Computed values

Ga3Ta5 [I4/mcm, No. 140]
functional: PBEsol
magnetic moment per formula unit: 0.00 μB